Computed values

RuWO4 (space group I41md) | r2SCAN+U | total magnetic moment per atom 0.00 μ_B/atom
Mn6GaGe (space group P4/mmm), +2% biaxial strain in the (100) plane | HSEsol | theoretical band gap 0.00 eV
CeNi2P2 (space group I4/mmm) | r²SCAN | formation energy from the elements -1.07 eV/atom
Ba2AuSi (space group R3m), neutral Ba vacancy defect (site 2 of 2), 28-atom cell, from the pure elements | PET-MAD-S 1.6 (machine-learned potential) | formation energy 2.21 eV
WSeS (space group P-3m1) | r2SCAN+rVV10 shifted to the HSE06 gap | long-wavelength index of refraction 3.38 | high-frequency dielectric constant 11.4 | refractive index at 589 nm 4.20 | zero-frequency electronic birefringence Δn(0) 0.684 | refractive-index anisotropy at 589 nm 1.523 | direct absorption onset at α = 1 μm⁻¹ 2.11 eV
MgCrO3 (space group P-1) | r2SCAN+U | energy above the ground-state hull 68 meV per atom | D_calc 4.21 g/cm^3
rutile-type MgH2 | vdW-DF2 | lattice parameter along the a axis 4.544 angstrom | c lattice constant 3.003 angstrom [measured: a = 4.501, c = 3.01 Å (α, rutile)]
Ba2CrVSO5 (space group I4mm), on the lattice of Ba2CrNbSO5 | r²SCAN | theoretical band gap 0.63 eV